DFT results

CaZnPF (space group P4/nmm) (temperature: 300) was studied in self-consistent phonons (a learned potential corrected by r2SCAN, on DFT's structure as the potential relaxed it when warm), where its F_vib(300 K, SCPH, r2SCAN-corrected MLIP) equals -2.0 meV per atom, its lattice vibrational entropy at T = 300 K (SCPH, ML force field corrected to r2SCAN) equals 112.0 J/(mol K) and its lowest temperature of dynamical stability from SCPH with an r2SCAN-corrected MLIP equals 0.0 K.

ScAg4 (space group I4/m) was studied in PET-OMAD-S (machine-learned potential), where its minimum optical phonon frequency ω_min at the Γ point (imaginary modes negative) equals 109.0 cm-1, its average linear thermal expansion coefficient at 300 K equals 14.26 ppm/°C, its thermodynamic Grüneisen parameter γth at 300 K equals 2.002, its isobaric heat capacity at 300 K equals 123.10 J/(mol K) and its entropy at 298.15 K equals 190.00 J/(mol K).